DFT results

| Compound | Symmetry | System | Theory | Remark | Surface energy [J/m2] |
|---|---|---|---|---|---|
| Ho2Ni2Al | Immm | (011) surface, no spin | r2SCAN | - | 1.4 |
| eta-Fe$_{5}$Si$_{3}$(0001) slab | - | - | r2SCAN | - | 1.8 |
| monoclinic Be$_{3}$Cd$_{2}$SSe$_{4}$(20$\bar{1}$) slab | P2$_{1}$ | - | r2SCAN+rVV10 | - | 0.5 |
| cubic silver vanadium selenide Ag$_{3}$VSe$_{4}$(211) slab | P$\bar{4}$3m | - | r2SCAN+rVV10 | may be polar | 0.5 |